Calculated properties

At the r2SCAN level, MnVTi4 [C2/m] shows a mean sphere-integrated spin moment per V atom of 1.51 Bohr magnetons and a mean sphere-integrated spin moment per Mn atom of 3.34 Bohr magnetons.
According to r2SCAN, CoSc3 [P212121] has a mean sphere-integrated spin moment per Co atom of 0.35 Bohr magnetons.
According to r2SCAN, AlCr3Hf2 [R-3m] has a mean sphere-integrated spin moment per Cr atom of 2.67 Bohr magnetons.